Simulation summary

Within SG4, tetragonal KCuC2 (#123) is found to have a hole mass (harmonic mean over directions) of 1.042 m_e, a shear modulus (Hill average) of 17.24 GPa, a Young's modulus (Hill average) of 44.24 GPa, an elastic constant C11 of 28.33 GPa and an elastic constant C12 of 12.94 GPa. Within rVV10, tetragonal AgH4MoNO4 (#82) (remark: doubtful) is found to have a hole mass (harmonic mean over directions) of 5.984 m_e. Li2RhO2F (P-3m1) was studied in DFT (PBEsol) (remark: doubtful), where its hole mass (harmonic mean over directions) equals 5.833 m_e. orthorhombic MgGeSbAs (#24) ((3,3) superlattice) was studied in r2SCAN meta-GGA, where its hole mass (harmonic mean over directions) equals 0.161 m_e. Within DFT (PBEsol), BaSrTe2O8 (P-3m1) (remark: doubtful) is found to have a hole mass (harmonic mean over directions) of 4.136 m_e. Within r2SCAN meta-GGA, rhombohedral La2LuAlO6 (#148) (remark: doubtful) is found to have a hole mass (harmonic mean over directions) of 1.514 m_e. monoclinic CuBi2MnO6 (#12) was studied in r2SCAN meta-GGA (remark: not the ground state), where its hole mass (harmonic mean over directions) equals 1.460 m_e and its largest spin moment on one atom equals 2.654 μB. Within DFT-LDA, triclinic C4H5BrN2O (#2) is found to have a hole mass (harmonic mean over directions) of 3.138 m_e.